Computed values

| Crystal | Theory | Interface energy [J/m²] |
|---|---|---|
| Al on a ZnO(0001) substrate | DFT (r2SCAN) | -5.44 |